r2SCAN+rVV10 run on triclinic Ga3ZnON3 (space group #1) finished: theoretical density = 6.04 g/cm3, decomposition energy (negative if stable) = 32 meV atom⁻¹, atomization energy per atom = 4.43 eV atom⁻¹